DFT results

r²SCAN gives rhombohedral MgCr4S8 in R3m, no. 160 a NN Cr–S separation of 2.38 Å and a NN Mg–S separation of 2.52 Å.
rev-vdW-DF2 predicts that trigonal Ta2WVS8 in P3m1, no. 156 has a formation energy per atom of -1.08 eV/atom.
PBE0 predicts that a defect pair of Ga on the Zn site and a N atom occupying an O lattice site (Ga_Zn–N_O) in monoclinic InGaZnO4 in P2/m, no. 10 (ordered alloy phase) (remark: Ga_Zn–N_O(+4) may not be converged) has an ε(+/4+) − E_v of 0.83 eV.
HSE gives a Sr atom occupying a K lattice site (Sr_K) in orthorhombic RbKS in Pnma, no. 62 an ε(0/+) − E_v of 3.33 eV and an E_c − ε(0/+) of 0.07 eV.
WC predicts that RbMgAuS2 in Cmme has an average volume per atom of 25.1 Å³ per atom.
HSE predicts that orthorhombic Ga4Al4P5As3 in Pmm2, no. 25 has a calculated E_g^dir of 2.201 eV.
HSE predicts that cubic TiRuNiAl in F-43m, no. 216 has an average volume per atom of 13.1 Å³ per atom.
mBEEF gives wurtzite BeSe in P6_3mc, no. 186 (under biaxial strain of +3% in the (11-20) plane, other dimensions fixed) a total energy per atom referenced to zero strain of 18.17 meV per atom and a mean in-plane stress (negative in compression) of 5.443 GPa.
r²SCAN predicts that CaCN2 in R-3m has a shear modulus μ of 19 GPa and a modulus of elasticity in tension of 53 GPa.
LDA (VWN) predicts that monoclinic Nb9Fe2Ru in C2/m, no. 12 (under biaxial strain of +2% in the (001) plane, other dimensions fixed) has a DOS within ~0.4 eV of E_F of 0.886 states/eV per atom.
r²SCAN predicts that orthorhombic Er3CrS6 in Pnnm, no. 58 has a mean Er on-site force constant of 134 N/m, a mean Cr on-site force constant of 177 N/m and a mean S on-site force constant of 129 N/m.
r²SCAN gives monoclinic KCa(CO3)2 in C2/c, no. 15 a 3p-projected electron count per K site in the occupied bands of 6.0, an occupied K 3p band center relative to the Fermi level of -11.36 eV, a 2p-projected electron count per C site in the occupied bands of 1.3, an occupied C 2p band center relative to the Fermi level of -5.93 eV, a 2p-projected electron count per O site in the occupied bands of 4.8 and an occupied O 2p band center relative to the Fermi level of -3.18 eV.